## Ga7S10 (R32, rhombohedral)
r²SCAN results
vib. entropy (50 K): 49 J/(mol K)
vib. entropy (100 K): 151 J/(mol K)
vib. entropy (200 K): 340 J/(mol K)
vib. entropy (298 K): 483 J/(mol K)
vib. entropy (600 K): 760 J/(mol K)
vib. entropy (1000 K): 972 J/(mol K)